First-principles data

r²SCAN+rVV10 predicts that ZrPd2BiS6 (Pm) has an E_f of -0.80 eV atom⁻¹.

DFT (r2SCAN) gives β-PrZnPO (R-3m) an E_f of -2.00 eV atom⁻¹.

DFT (r2SCAN) gives ZnHf2ScN (P4/mmm) an E_f of -0.92 eV atom⁻¹.

hybrid DFT (HSE06) gives Cd3CaO4 (Cmmm) an E_f of -1.54 eV atom⁻¹.